Computed values

When In2BiTe (P-3m1) is calculated with r²SCAN+rVV10, the cell volume (Z = 2) is 297.4 Å³ and the volume per atom is 37.18 Å³. We ran DFT (PBEsol) on Ti3SnC (Pm-3m) and found that its conventional cell volume (5 atoms) is 73.89 Å³ and its volume per atom is 14.78 Å³. We ran DFT (PBEsol) on Pd3S (Cmcm) and found that its cell volume is 242.4 Å³ and its number of atoms in the cell is 16. We ran PBE+U on Tl2NiAsO4 (P2_1, no. 4) and found that its cell volume V (Z = 2) is 300.2 Å³ and its volume per atom is 18.76 Å³. We ran PBE+U on NaCr3O2F6 (P2_1/c, no. 14) and found that its volume of the conventional unit cell (24 atoms) is 281.8 Å³. When Zn2SiO4 (I-42m, no. 121) is calculated with r2SCAN meta-GGA, the unit cell volume is 171.9 Å³, the number of formula units Z is 2 and the volume per atom is 12.28 Å³. When RuIr2B2 (R3m) is calculated with DFT (PBE), the unit cell volume (hexagonal axes) is 169.9 Å³ and the number of atoms in the cell is 15. We ran r²SCAN+rVV10 on CrF4 (P2_1/c, no. 14) and found that its unit cell volume (10 atoms) is 114.9 Å³.